Simulation summary

We ran r2SCAN meta-GGA on potassium copper trifluoride (P4/mbm, #127) and found that its elastic constant (C11) is 89.9 GPa, its elastic constant (C12) is 35.3 GPa, its elastic constant (C13) is 47.0 GPa, its elastic constant (C33) is 152 GPa, its elastic constant (C44) is 30.1 GPa and its elastic constant (C66) is 35.3 GPa. We ran r2SCAN meta-GGA on Ti6VZn5 (Cmmm, #65) and found that its states at the Fermi level is 0.49 per eV per atom. We ran r2SCAN meta-GGA on zircon-type ytterbium arsenate and found that its nearest neighbours (As–O) is 1.69 Å and its nearest neighbours (Yb–O) is 2.26 Å. We ran WC on HfIr (P4/mmm, #123) (on the lattice of NbIr) and found that its theoretical band gap is 0.00 eV. When Hf4ZrZn (P4/mmm, #123) is calculated with r2SCAN meta-GGA, the states at Fermi level with spin-orbit coupling is 1.10 per eV per atom and the cohesive energy with spin-orbit coupling is 5.25 eV/atom. When BiAs3 (Pmm2, #25) is calculated with r2SCAN+rVV10, the energy of formation is 0.06 eV per atom. When FeCo3 (Immm, #71) is calculated with r2SCAN + SOC, the magnetic anisotropy constant is 0.14 MJ/m³, the magnetic anisotropy field is 0.16 T, the magnetic hardness parameter is 0.19, the bound on the energy product is 260 kJ/m³ and the spin magnetisation is 2.24 T. We ran HSE06 hybrid DFT on vanadium(III) bromide (C2/c, #15) and found that its sizes of the largest moments within atomic spheres (V) is 1.79 μB.